First-principles data

PtSZr3 (#63)
functional: r²SCAN
remark: metallic, and in good metals electrons carry most of the heat
ratio of bulk to shear moduli (K/G): 2.58
longitudinal wave velocity: 5.05 km s⁻¹
transverse sound velocity: 2.55 km s⁻¹
Debye velocity: 2.86 km s⁻¹
Debye characteristic temperature: 315 K
minimal lattice thermal conductivity (k_min): 0.77 W/m·K